Calculated properties

TaMoFe4 (P-3m1, trigonal), (0001)-plane biaxial strain: +2.4% by PBEsol+DMFT -> linear specific heat coefficient γ 32.070 mJ/(mol K²)